Simulation summary

Crystal; Space group; Theory; Unit cell volume [Å³]; Number of formula units Z
As3 Ga2 In3 Sb2; I4̄m2, #119; GGA-PBEsol; 567.6; 2
Ge1 Si3; P2/m, #10; PET-OMAD-S (machine-learned potential); 164.9; 2